First-principles data

Crystal & Space group & Method & Result \\
\hline
InOCl & Pmmn & r2SCAN+rVV10 & Cl 3p electron count per atom (filled states) 5.3; occupied Cl 3p band center relative to the valence band maximum -1.54 eV \\
C11H15NO3 & P-1, #2 & r2SCAN+rVV10 & N 2p electron count per atom (filled states) 3.5; occupied N 2p band center relative to the valence band maximum -5.83 eV \\
V4Ni5 & I4/mmm, #139 & DFT (r2SCAN) & V 3d electron count per atom (filled states) 4.0; mean energy of the filled vanadium 3d states measured from the Fermi level -2.09 eV; Ni 3d electron count per atom (filled states) 8.8; mean energy of the filled nickel 3d states measured from the Fermi level -2.39 eV \\
MgZn4Co6O16 & Cm, #8 & r2SCAN+U & Zn 3d electron count per atom (filled states) 9.9; occupied Zn 3d band center relative to the valence band maximum -4.85 eV; Co 3d electron count per atom (filled states) 7.0; occupied Co 3d band center relative to the valence band maximum -3.19 eV; O 2p electron count per atom (filled states) 5.0; occupied O 2p band center relative to the valence band maximum -3.62 eV \\
C7H13BF3N & P2_1/m, #11 & r2SCAN+rVV10 & N 2p electron count per atom (filled states) 3.3; occupied N 2p band center relative to the valence band maximum -4.57 eV; F 2p electron count per atom (filled states) 5.6; occupied F 2p band center relative to the valence band maximum -3.12 eV \\
Tl3NpSn2Te6 & C2/m, #12 & r2SCAN+rVV10 & Tl 6s electron count per atom (filled states) 1.9; mean energy of the filled thallium 6s states measured from the Fermi level -4.79 eV; Tl 6p electron count per atom (filled states) 1.1; Np 6d electron count per atom (filled states) 2.4; Np 5f electron count per atom (filled states) 4.0; mean energy of the filled neptunium 5f states measured from the Fermi level -1.16 eV \\
C5H7BClNO2 & Pc, #7 & r2SCAN+rVV10 & O 2p electron count per atom (filled states) 4.9; occupied O 2p band center relative to the valence band maximum -3.38 eV; N 2p electron count per atom (filled states) 3.5; occupied N 2p band center relative to the valence band maximum -6.30 eV; Cl 3p electron count per atom (filled states) 5.6; occupied Cl 3p band center relative to the valence band maximum -0.21 eV \\
V12PtGa3 & Pmmm, #47 & DFT (r2SCAN) & V 3d electron count per atom (filled states) 4.0; mean energy of the filled vanadium 3d states measured from the Fermi level -1.56 eV; Pt 5d electron count per atom (filled states) 8.7; mean energy of the filled platinum 5d states measured from the Fermi level -4.92 eV; Ga 4s electron count per atom (filled states) 1.2; mean energy of the filled gallium 4s states measured from the Fermi level -7.33 eV \\
Pa2NiSi3 & Pmm2, #25 & DFT (r2SCAN) & Si 3p electron count per atom (filled states) 2.6; mean energy of the filled silicon 3p states measured from the Fermi level -3.70 eV \\
CsRbKI3 & P2_1/m, #11 & r2SCAN+rVV10 & Cs 5p electron count per atom (filled states) 6.0; occupied Cs 5p band center relative to the valence band maximum -7.12 eV; Rb 4p electron count per atom (filled states) 6.0; occupied Rb 4p band center relative to the valence band maximum -9.65 eV; K 3p electron count per atom (filled states) 6.0; occupied K 3p band center relative to the valence band maximum -12.71 eV \\
Ba2NpN3 & Cmme & DFT (r2SCAN) & Ba 5p electron count per atom (filled states) 5.9; occupied Ba 5p band center relative to the valence band maximum -12.99 eV; Np 6d electron count per atom (filled states) 2.2; occupied Np 6d band center relative to the valence band maximum -2.89 eV; Np 5f electron count per atom (filled states) 4.0; occupied Np 5f band center relative to the valence band maximum -1.19 eV \\
MnP-type iridium monosilicide & - & DFT (r2SCAN) & Ir 5d electron count per atom (filled states) 8.1; mean energy of the filled iridium 5d states measured from the Fermi level -3.51 eV; Si 3p electron count per atom (filled states) 2.7; mean energy of the filled silicon 3p states measured from the Fermi level -4.77 eV \\
Nb5GaSn2 & I4/mcm & DFT (r2SCAN) & Sn 5s electron count per atom (filled states) 1.2; mean energy of the filled tin 5s states measured from the Fermi level -8.37 eV; Sn 5p electron count per atom (filled states) 2.8; mean energy of the filled tin 5p states measured from the Fermi level -3.27 eV \\
EuThGe2O7 & C2 & DFT (r2SCAN) & Eu 5d electron count per atom (filled states) 0.7; mean energy of the filled europium 5d states measured from the Fermi level -6.40 eV; mean energy of the filled europium 4f states measured from the Fermi level -0.09 eV; Th 6d electron count per atom (filled states) 1.3; mean energy of the filled thorium 6d states measured from the Fermi level -7.03 eV \\
YAg2SbSe4 & P2/m & DFT (r2SCAN) & Se 4p electron count per atom (filled states) 4.7; occupied Se 4p band center relative to the valence band maximum -3.27 eV \\
Rb2Y2NpO6 & C2/m, #12 & r2SCAN+U & Rb 4p electron count per atom (filled states) 5.9; occupied Rb 4p band center relative to the valence band maximum -11.37 eV; Y 4d electron count per atom (filled states) 1.2; occupied Y 4d band center relative to the valence band maximum -3.35 eV; Np 6d electron count per atom (filled states) 1.5; occupied Np 6d band center relative to the valence band maximum -3.68 eV \\
Ta3Mn & P4/mmm, #123 & DFT (r2SCAN) & Ta 5d electron count per atom (filled states) 4.0; mean energy of the filled tantalum 5d states measured from the Fermi level -2.19 eV; Mn 3d electron count per atom (filled states) 5.9; mean energy of the filled manganese 3d states measured from the Fermi level -1.71 eV \\
ZrTaC2 & P4/mmm, #123 & DFT (r2SCAN) & Zr 4d electron count per atom (filled states) 2.8; Ta 5d electron count per atom (filled states) 3.6; C 2p electron count per atom (filled states) 3.3; mean energy of the filled carbon 2p states measured from the Fermi level -3.99 eV \\
C16H28MnN10O10 & P-1 & r2SCAN+rVV10 & Mn 3d electron count per atom (filled states) 5.2; occupied Mn 3d band center relative to the valence band maximum -1.71 eV; C 2p electron count per atom (filled states) 2.5; occupied C 2p band center relative to the valence band maximum -6.73 eV; O 2p electron count per atom (filled states) 4.9; occupied O 2p band center relative to the valence band maximum -5.48 eV \\
CaAu4Zn2Sn & R-3m, #166 & DFT (r2SCAN) & Sn 5p electron count per atom (filled states) 2.9; mean energy of the filled tin 5p states measured from the Fermi level -3.15 eV \\
Nb4NiGe & P4/mcc & DFT (r2SCAN) & Nb 4d electron count per atom (filled states) 4.2; mean energy of the filled niobium 4d states measured from the Fermi level -2.10 eV; Ni 3d electron count per atom (filled states) 8.7; mean energy of the filled nickel 3d states measured from the Fermi level -2.84 eV; Ge 4s electron count per atom (filled states) 1.2; mean energy of the filled germanium 4s states measured from the Fermi level -9.64 eV \\
Ba2Co4Ge3As & Amm2, #38 & DFT (r2SCAN) & Ba 5p electron count per atom (filled states) 6.0; mean energy of the filled barium 5p states measured from the Fermi level -13.87 eV; Co 3d electron count per atom (filled states) 7.9; mean energy of the filled cobalt 3d states measured from the Fermi level -2.30 eV; Ge 4s electron count per atom (filled states) 1.6; mean energy of the filled germanium 4s states measured from the Fermi level -8.88 eV \\
La6BiP2S3 & C2/m, #12 & r2SCAN+rVV10 & La 5d electron count per atom (filled states) 2.0; La 4f electron count per atom (filled states) 0.2; mean energy of the filled lanthanum 4f states measured from the Fermi level -2.31 eV; Bi 6s electron count per atom (filled states) 1.5; mean energy of the filled bismuth 6s states measured from the Fermi level -10.73 eV; Bi 6p electron count per atom (filled states) 3.6 \\
C16H20MnN10O4S2 & P-1, #2 & r2SCAN+rVV10 & N 2p electron count per atom (filled states) 3.6; occupied N 2p band center relative to the valence band maximum -5.67 eV; H 1s electron count per atom (filled states) 0.5; occupied H 1s band center relative to the valence band maximum -7.78 eV; S 3p electron count per atom (filled states) 4.3; occupied S 3p band center relative to the valence band maximum -2.83 eV \\